First-principles data

Calculations on chalcopyrite ZnSnP2 [I-42d] with r2SCAN yield a first-order pressure coefficient of the electronic gap of 69.7 meV/GPa, a calculated hydrostatic deformation potential of the gap (dE_g/dlnV) of -5.14 eV, a calculated slope of the minimum direct gap vs. ln(V/V_0) of -5.14 eV and a bulk modulus of elasticity of 73.7 GPa. Experimentally, it has a pressure slope of the gap of 75 meV/GPa (chalcopyrite, 300 K, absorption) and a bulk modulus of 69.4 GPa (chalcopyrite, 298 K).
With r2SCAN, we obtain for CaAg2V4O12 [P4/nbm] a first-order pressure coefficient of the electronic gap of -59.7 meV/GPa, a calculated hydrostatic deformation potential of the gap (dE_g/dlnV) of 3.90 eV, a calculated slope of the minimum direct gap vs. ln(V/V_0) of 4.23 eV and a bulk modulus of elasticity of 65.4 GPa.
Calculations on Ba4SbAsO [I4mm] with r²SCAN+rVV10 yield a first-order pressure coefficient of the electronic gap of -44.3 meV/GPa, a calculated hydrostatic deformation potential of the gap (dE_g/dlnV) of 1.73 eV, a calculated slope of the minimum direct gap vs. ln(V/V_0) of 1.73 eV and a bulk modulus of elasticity of 39.0 GPa.
With r2SCAN, we obtain for InGaTeO6 [P-31c] a first-order pressure coefficient of the electronic gap of 53.3 meV/GPa, a calculated hydrostatic deformation potential of the gap (dE_g/dlnV) of -9.11 eV, a calculated slope of the minimum direct gap vs. ln(V/V_0) of -9.59 eV and a bulk modulus of elasticity of 171 GPa.
Calculations on BiMnO(PO4) [P21/c] with r²SCAN+U yield a first-order pressure coefficient of the electronic gap of -19.3 meV/GPa, a calculated hydrostatic deformation potential of the gap (dE_g/dlnV) of 1.51 eV, a volume scaling exponent of the magnetic moment of 0.01 and a bulk modulus of elasticity of 78.4 GPa.
With r2SCAN, we obtain for LiSr4Si4N8F [P4nc] a first-order pressure coefficient of the electronic gap of 54.0 meV/GPa, a calculated hydrostatic deformation potential of the gap (dE_g/dlnV) of -7.06 eV, a calculated slope of the minimum direct gap vs. ln(V/V_0) of -7.06 eV and a bulk modulus of elasticity of 131 GPa.
Calculations on C20H22Ag2F12O4S4 [P-1] with r²SCAN+rVV10 yield a first-order pressure coefficient of the electronic gap of -103 meV/GPa, a calculated hydrostatic deformation potential of the gap (dE_g/dlnV) of 1.34 eV, a calculated slope of the minimum direct gap vs. ln(V/V_0) of 1.23 eV and a bulk modulus of elasticity of 13.0 GPa.
Calculations on KMo2SbO8 [P-1] with r2SCAN yield a first-order pressure coefficient of the electronic gap of -34.1 meV/GPa, a calculated hydrostatic deformation potential of the gap (dE_g/dlnV) of 0.72 eV, a calculated slope of the minimum direct gap vs. ln(V/V_0) of 0.80 eV and a bulk modulus of elasticity of 21.0 GPa.
With r²SCAN+rVV10, we obtain for Ba3In2As4 [Pnnm] a first-order pressure coefficient of the electronic gap of 27.5 meV/GPa, a calculated hydrostatic deformation potential of the gap (dE_g/dlnV) of -1.01 eV, a calculated slope of the minimum direct gap vs. ln(V/V_0) of -1.01 eV and a bulk modulus of elasticity of 36.8 GPa.
Calculations on Ba2MnNbO6 [C2/c] with r²SCAN+U yield a first-order pressure coefficient of the electronic gap of -25.1 meV/GPa, a calculated hydrostatic deformation potential of the gap (dE_g/dlnV) of 3.56 eV, a calculated slope of the minimum direct gap vs. ln(V/V_0) of 3.56 eV, a volume scaling exponent of the magnetic moment of 0.28 and a bulk modulus of elasticity of 142 GPa.
With r²SCAN+U, we obtain for MgCo2Mn2O8 [Imm2] a first-order pressure coefficient of the electronic gap of 8.4 meV/GPa, a calculated hydrostatic deformation potential of the gap (dE_g/dlnV) of -1.35 eV, a calculated slope of the minimum direct gap vs. ln(V/V_0) of -2.66 eV, a volume scaling exponent of the magnetic moment of 0.86 and a bulk modulus of elasticity of 160 GPa.
Calculations on Y3NbO7 [C222_1] with r2SCAN yield a first-order pressure coefficient of the electronic gap of -2.0 meV/GPa, a calculated hydrostatic deformation potential of the gap (dE_g/dlnV) of 0.28 eV and a bulk modulus of elasticity of 141 GPa.
With r2SCAN, we obtain for ZnH2Se2O8 [P2_1/c] a first-order pressure coefficient of the electronic gap of 53.5 meV/GPa, a calculated hydrostatic deformation potential of the gap (dE_g/dlnV) of -1.71 eV, a calculated slope of the minimum direct gap vs. ln(V/V_0) of -1.71 eV and a bulk modulus of elasticity of 31.8 GPa.
With r2SCAN, we obtain for Ba3Sr4(BO3)3F5 [P6_3mc] a first-order pressure coefficient of the electronic gap of 24.7 meV/GPa, a calculated hydrostatic deformation potential of the gap (dE_g/dlnV) of -1.86 eV, a calculated slope of the minimum direct gap vs. ln(V/V_0) of -1.97 eV and a bulk modulus of elasticity of 75.5 GPa.
With r2SCAN, we obtain for LaCuF6 [R-3m] a first-order pressure coefficient of the electronic gap of 6.9 meV/GPa, a calculated hydrostatic deformation potential of the gap (dE_g/dlnV) of -0.78 eV, a calculated slope of the minimum direct gap vs. ln(V/V_0) of -0.78 eV, a volume scaling exponent of the magnetic moment of 0.06 and a bulk modulus of elasticity of 114 GPa.
Calculations on LaGaSe2 [Pmc21] with r²SCAN+rVV10 yield a first-order pressure coefficient of the electronic gap of -23.2 meV/GPa, a calculated hydrostatic deformation potential of the gap (dE_g/dlnV) of 1.50 eV, a calculated slope of the minimum direct gap vs. ln(V/V_0) of 0.81 eV and a bulk modulus of elasticity of 64.6 GPa.
With r2SCAN, we obtain for Ba3Sc2O6 [I4/mmm] a first-order pressure coefficient of the electronic gap of 10.6 meV/GPa, a calculated hydrostatic deformation potential of the gap (dE_g/dlnV) of -1.08 eV, a calculated slope of the minimum direct gap vs. ln(V/V_0) of -1.08 eV and a bulk modulus of elasticity of 102 GPa.
Calculations on TlBe2(BO3)F2 [R32] with r2SCAN yield a first-order pressure coefficient of the electronic gap of -98.3 meV/GPa, a calculated hydrostatic deformation potential of the gap (dE_g/dlnV) of 3.67 eV and a bulk modulus of elasticity of 37.3 GPa.
With r²SCAN+rVV10, we obtain for Ba3In2Se6 [C2/c] a first-order pressure coefficient of the electronic gap of 20.8 meV/GPa, a calculated hydrostatic deformation potential of the gap (dE_g/dlnV) of -0.64 eV, a calculated slope of the minimum direct gap vs. ln(V/V_0) of -0.64 eV and a bulk modulus of elasticity of 30.9 GPa.
Calculations on Sr3Al2O5Cl2 [P2_12_12_1] with r2SCAN yield a first-order pressure coefficient of the electronic gap of 58.1 meV/GPa, a calculated hydrostatic deformation potential of the gap (dE_g/dlnV) of -5.02 eV, a calculated slope of the minimum direct gap vs. ln(V/V_0) of -5.02 eV and a bulk modulus of elasticity of 86.4 GPa.
Calculations on Ru2O3F3 [R-3] with r2SCAN yield a first-order pressure coefficient of the electronic gap of 2.2 meV/GPa, a calculated hydrostatic deformation potential of the gap (dE_g/dlnV) of -0.18 eV, a calculated slope of the minimum direct gap vs. ln(V/V_0) of -0.07 eV, a volume scaling exponent of the magnetic moment of 0.36 and a bulk modulus of elasticity of 78.3 GPa.
With r2SCAN, we obtain for CaMg6ZnO8 [P4/mmm] a first-order pressure coefficient of the electronic gap of 38.1 meV/GPa, a calculated hydrostatic deformation potential of the gap (dE_g/dlnV) of -6.05 eV and a bulk modulus of elasticity of 159 GPa.